LaRuGeN in P4/nmm
functional: r²SCAN
hyperbolic window width: 0.23 eV
avg. Im ε_inter for λ from 800 to 2500 nm: 16

MgCd4Se5 in R3m
functional: r²SCAN
refractive index for light polarized perpendicular to the c axis: 2.447
n_c: 2.424

SrTiH4 in R-3m, under 2 GPa
functional: r²SCAN
volume strain ε_V: -2.674 %

YSe2 in P21/c, electrons
functional: HSE06 with spin–orbit coupling
peak τ-scaled power factor σS²/τ at 600 K under the constraint abs(S) ≥ 100 μV K⁻¹: 7.9 ×10¹⁰ W/(m K² s)
peak τ-scaled power factor σS²/τ at 900 K under the constraint abs(S) ≥ 100 μV K⁻¹: 13 ×10¹⁰ W/(m K² s)

Ba2VN3 in Cmcm
functional: r2SCAN shifted to the HSE06 gap
refractive index n along [100] at λ = 589 nm: 2.84
n_b(589 nm): 2.81
n_c(589 nm): 3.09

LiGa4I5 in I4
functional: r2SCAN+rVV10
m_e* (DOS): 0.85 m_0
N_C (300 K): 2e+19 cm⁻³
CB1–CB2 separation: 0.48 eV
valence-band hole effective mass: 0.50 m_0
hole DOS effective mass: 2.1 m_0
N_V (300 K): 7.5e+19 cm⁻³

LiGeBO4 in I-4, V_Ge, Δμ at the growth limit of lowest defect ΔH_f
functional: r2SCAN with HSE06 band edges
formation energy ΔE_f with the Fermi level at the center of the bandgap: 5.83 eV

2H-CuInO2 in P63/mmc
functional: r2SCAN shifted to the HSE06 gap
ordinary refractive index at 589 nm: 2.21
n_c(589 nm): 2.01

SrIn2(P2O7)2 in C2/c
functional: r²SCAN
elastic constant C11: 184 GPa
elastic constant C12: 55.4 GPa
elastic constant C13: 57.6 GPa
elastic constant C22: 105 GPa
elastic constant C23: 61.5 GPa
elastic constant C33: 147 GPa

La2Rh2Ga in C2/c
functional: r²SCAN
Ga-site V_zz: -4.41 ×10²¹ V/m²
η_Q(Ga): 0.22
absolute value of eQV_zz/h at the gallium nucleus: 18.2 MHz
maximum gallium nuclear quadrupole resonance (NQR) frequency: 9.18 MHz

Tl2Pt2O7 pyrochlore, electrons
functional: r2SCAN with spin–orbit coupling
remark: The undoped crystal's own electrons and holes change the coefficient by 10 μV/K or more up to 10¹⁸ per cm³ at 900 K, and the second set's often at heavier doping and lower temperature too. Those values hang on the gap, and on giving electrons and holes the same relaxation time. r2SCAN usually makes a gap too narrow. HSE06 gives these bands a gap of 1.70 eV
thermopower at 300 K for a doping level of 1e+18 cm⁻³: -403 μV K⁻¹
thermopower at 300 K for a doping level of 1e+19 cm⁻³: -212 μV K⁻¹
thermopower at 300 K for a doping level of 1e+20 cm⁻³: -70 μV K⁻¹

CsRbCd2Sb2 in P4mm
functional: HSEsol
mean density of states in a window of roughly ±0.4 eV centred on E_F: 0.071 states/eV per atom
Γ-point frequency of the computational cell's topmost phonon branch: 147.3 cm⁻¹

Ba2AgAuO4 in C2/m
functional: r²SCAN
Au–neighbour distance averaged over the 2 closest atoms: 2.013 angstrom
Ag–neighbour distance averaged over the 2 closest atoms: 2.016 angstrom

Sr2In3Ge in Pmm2
functional: r²SCAN
formation enthalpy: -0.5 eV atom⁻¹

Hf5Fe4Ni in P4/mmm
functional: r²SCAN
Ni-site V_zz: 0.92 ×10²¹ V/m²
η_Q(Ni): 0.19
absolute value of eQV_zz/h at the nickel nucleus: 3.61 MHz
maximum nickel nuclear quadrupole resonance (NQR) frequency: 1.81 MHz

Tl2InCrCl6 in R-3
functional: r2SCAN+U+rVV10
m_e* (DOS): 5.6 m_0
N_C (300 K): 3.3e+20 cm⁻³
CB1–CB2 separation within the CBM spin channel: 0.05 eV
valence-band hole effective mass: 1.2 m_0
hole DOS effective mass: 2.3 m_0
N_V (300 K): 8.6e+19 cm⁻³

Ti2ZrMoC4 in R3m, (11-20)-oriented surface, slab thickness = 4.7 Å
functional: PBEsol
work function φ: 4.0 eV

YHBrCl in P-6m2
functional: r2SCAN+rVV10
splitting of the top two valence bands: 0.40 eV

Li2FeSiO4 in P21/c
functional: r2SCAN+U
vibrational Helmholtz free energy at 50 K: 83 meV atom⁻¹
vibrational Helmholtz free energy at 100 K: 82 meV atom⁻¹
vibrational Helmholtz free energy at 200 K: 76 meV atom⁻¹
vibrational Helmholtz free energy at 298 K: 64 meV atom⁻¹
vibrational Helmholtz free energy at 600 K: -6 meV atom⁻¹
vibrational Helmholtz free energy at 1000 K: -153 meV atom⁻¹

BaMgAu2Cd in C2
functional: r²SCAN
Cd–neighbour distance averaged over the 4 closest atoms: 2.867 angstrom

Cd4Al6MoO16 in I-43m, V_O, 24g (0.14, 0.14, 0.57)
functional: r2SCAN with HSE06 band edges
remark: further charges may be stable
(2+/+) defect level above the top of the valence band: 2.90 eV
(2+/+) defect level below the bottom of the conduction band: 1.85 eV
(+/0) defect level above the top of the valence band: 3.19 eV
(+/0) defect level below the bottom of the conduction band: 1.56 eV

Sr2CuZn7 in P-4m2
functional: r²SCAN
DOS at E_F: 0.48 per eV per atom

C17H20N2O in P1
functional: r2SCAN+rVV10
hole effective mass at 12° from the b axis: 7.7 m_0
effective mass of holes at an angle of 18° to [011]: 29 m_0
hole effective mass at 9° from the a* axis: 36 m_0

YSbO4 in P-1, (001) surface
functional: r²SCAN
surface energy per unit area: 1.2 J/m²

Y3Mg2Ru in Cmmm
functional: r²SCAN
average net Bader charge per Y atom: 1.25 e
average net Bader charge per Mg atom: -0.30 e
average net Bader charge per Ru atom: -3.14 e

Pd2SnO6 in C2/m
functional: r2SCAN+rVV10
bulk/shear modulus ratio: 1.61
speed of longitudinal sound waves: 4.88 km/s
shear sound velocity: 2.84 km/s
mean acoustic wave velocity: 3.15 km/s
Debye temperature: 413 K
minimum lattice thermal conductivity κ_min: 1.1 W/(m·K)

(ZnO)0.55(SnO2)0.45 glass
functional: r²SCAN
remark: a learned potential made the glass
static dielectric constant ε_0: 14.452

CaPb2SnCl8 in P2/m, 119Sn Mössbauer spectrum
functional: r2SCAN+rVV10
chemical isomer shift of tin relative to SnO2 or CaSnO3: 4.36 mm/s
tin quadrupole splitting Δ: -0.27 mm/s
Sn-site V_zz: 3.23 ×10²¹ V/m²
η_Q(Sn): 0.31

AgZnAlTe3 in Cm
functional: r²SCAN
cell volume per atom: 30 Å3/atom

MgZnSe2 in Pna21, Se on Zn's site, in the growth that favours it most
functional: r2SCAN+rVV10 with HSE06 band edges
E_form at the VBM (q = +2): 0.64 eV
E_form at the VBM (q = +1): 0.98 eV
E_form at the VBM (q = 0): 1.75 eV
E_form at the VBM (q = -1): 3.82 eV
E_form at the VBM (q = -2): 5.63 eV

ZnSc2O4 in Fd-3m, interstitial Zn, in the growth that favours it most
functional: r2SCAN with HSE06 band edges
remark: further charges may be stable
E_form at the VBM (q = +2): -4.31 eV
E_form at the VBM (q = 0): 4.45 eV

In3AsP2 in Cc
functional: r2SCAN+rVV10
G: 32.0 GPa
Young modulus: 82.9 GPa
Poisson's ratio: 0.29
density: 5.06 g/cm3
incompressibility K: 67.0 GPa
universal anisotropy index (5G_V/G_R + K_V/K_R − 6): 0.69